Simulation summary

chalcopyrite-type CuPN2 by r²SCAN → conventional cell volume (Z = 4) 153.1 Å³, volume per atom 9.570 Å³
tetragonal In2GaAlS4 (I-4) by r2SCAN+rVV10 → conventional cell volume 385.1 Å³, number of formula units Z 2